{"compound": "Ga2Zn2Sr2Ba", "space_group": "No. 166", "method": "r2SCAN+rVV10", "quadrupole coupling size (Sr) [MHz]": 17.2, "highest NQR line (Sr) [MHz]": 2.87, "field gradient Vzz (Zn) [×10²¹ V/m²]": 8.17, "field gradient's asymmetry (Zn)": 0.00, "quadrupole coupling size (Zn) [MHz]": 24.1, "highest NQR line (Zn) [MHz]": 7.23}
{"compound": "B2 RhGd", "system": "(110)-oriented surface", "method": "r2SCAN", "surface energy [J/m²]": 1.3}